Computed values

With r²SCAN, we obtain for RuSr$_2$SbO$_6$ [P2$_1$/c, no. 14] a separation of the two highest valence bands in the VBM spin channel of 0.00 eV.
Calculations on Ru2O5 [C2/m] with r²SCAN yield a separation of the two highest valence bands in the VBM spin channel of 0.63 eV.
Calculations on MoBr$_2$Cl$_2$ [C2/m, no. 12] with r²SCAN+U+rVV10 yield a separation of the two highest valence bands in the VBM spin channel of 0.10 eV.
With r²SCAN+U, we obtain for FeLaPoO$_6$ [P-31c, no. 163] a separation of the two highest valence bands in the VBM spin channel of 0.00 eV.
With r²SCAN, we obtain for Li$_2$CeAgBi$_2$ [P$\bar{3}$m1, no. 164] a separation of the two highest valence bands in the VBM spin channel of 0.04 eV.
With r²SCAN, we obtain for ZnBa$_2$SbO$_6$ [R-3m, no. 166] a separation of the two highest valence bands in the VBM spin channel of 0.00 eV.
Calculations on FeLa$_4$Sb$_2$S$_{10}$ [Pbcm, no. 57] with r²SCAN yield a separation of the two highest valence bands in the VBM spin channel of 0.13 eV.
Calculations on MnScAsO [P4/nmm, no. 129] with r²SCAN yield a separation of the two highest valence bands in the VBM spin channel of 0.00 eV.